Compound, Symmetry, Functional, Result
Zr4CN3, Pm-3m, revPBE, unit cell volume 99.26 Å³; number of formula units Z 1
As1 Cr2 O6, C2/m, r²SCAN, conventional cell volume (Z = 4) 340.6 Å³
As2 Ba1 Ce1, R3̄m, r2SCAN+rVV10, "cell volume (hexagonal axes, 12 atoms) 368.4 Å³"
Bi1 Cl1 Fe1, Pmn2₁, PBEsol, volume of the unit cell (Z = 2) 125.6 Å³
Cu4 Ni4 Pt1, I4/mmm, r²SCAN, volume of the unit cell 205.5 Å³; number of atoms in the cell 18
As1 I1 In1 Sc1, P6̄m2, LDA, volume of the conventional unit cell 232.7 Å³; number of atoms in the cell 8
Fe1 O8 Rb1 Ti3, Cm, r2SCAN+U, volume of the unit cell 310.7 Å³; number of atoms in the cell 26; volume per atom 11.95 Å³
WC-type tantalum(III) nitride, -, PBEsol, cell volume (Z = 1) 21.25 Å³